Simulation summary

compound & space group & method & result \\
\hline
Fe2Pt3Ni3 & P-4m2 & DFT (PBE) & unit cell volume 105.1 Å³; number of formula units Z 1 \\
platinum zinc oxide (Pt$_4$ZnO$_8$) & R$\bar{3}$m & r2SCAN meta-GGA & unit cell volume (hexagonal axes, 39 atoms) 508.9 Å³ \\
RuTi2O6 & P312 & DFT (PBEsol) & unit cell volume (Z = 1) 91.81 Å³ \\
Mg$_6$S$_2$Se$_3$Te & Pm & MACE-MPA-0 (machine-learned potential) & unit cell volume (Z = 1) 324.2 Å³ \\
Sc$_2$Pt$_2$Al intermetallic & Immm & vdW-DF-cx & unit cell volume 179.8 Å³; number of formula units Z 2; volume per atom 17.98 Å³ \\
KMgAsO4 & I-4 & HSE06 hybrid DFT & unit cell volume 248.8 Å³; number of formula units Z 2; volume per atom 17.77 Å³ \\
zirconium titanium chloride (ZrTiCl) & P$\bar{3}$m1 & vdW-DF-cx & unit cell volume 119.1 Å³; number of formula units Z 2 \\
scandium oxide (Sc$_2$O$_3$) & Pbcn & MACE-MPA-0 (machine-learned potential) & unit cell volume (20 atoms) 230.1 Å³ \\
InGa$_2$N$_2$As & Imm2 & HSE06 hybrid DFT & unit cell volume 191.1 Å³; number of formula units Z 2 \\
Mg$_2$SnGeAs$_4$ & I$\bar{4}$ & PET-OMAD-S (machine-learned potential) & unit cell volume (16 atoms) 417.3 Å³; volume per atom 26.08 Å³ \\
hafnium zirconium cadmium carbide (HfZrCdC) & Amm2 & r2SCAN meta-GGA & unit cell volume (Z = 4) 278.3 Å³; volume per atom 17.39 Å³ \\
Mg$_2$Pb$_5$Se$_2$Te$_5$ & R3m & r2SCAN meta-GGA & unit cell volume (hexagonal axes, Z = 3) 1669 Å³; volume per atom 39.74 Å³ \\
HfMnRhIr intermetallic & P$\bar{4}$2m & DFT (PBEsol) & unit cell volume (16 atoms) 244.6 Å³ \\
SnGeO$_4$ & Pmn2$_1$ & rigid-ion Morse (force field) & unit cell volume 127.7 Å³; number of formula units Z 2; volume per atom 10.64 Å³ \\
Bi$_4$NO$_4$Cl & C2/m & DFT (PBEsol) & unit cell volume 350.6 Å³; number of formula units Z 2 \\
ZnIn$_2$Te$_2$S$_2$ & P1 & r2SCAN+rVV10 & unit cell volume 199.3 Å³; number of atoms in the cell 7; volume per atom 28.47 Å³ \\